Calculated properties

crystal & space group & method & cohesive energy by AFQMC [eV per atom] & share of the cohesive energy that comes from correlation [%] \\
\hline
CuBeGaSe3 & Cm & AFQMC on cohesion (with the RPA's size correction) & 3.724 & 40 \\
SrCa4O5 & C2/m & AFQMC on cohesion (with the RPA's size correction) & 5.42 & 33 \\
Ag2HgSiTe4 & I-42m & AFQMC on cohesion (with the RPA's size correction) & 2.689 & 56 \\